Al2BiSb (R-3m) was studied in r2SCAN+rVV10, where its unit cell volume (hexagonal axes) equals 744.0 Å³ and its number of atoms in the cell equals 24.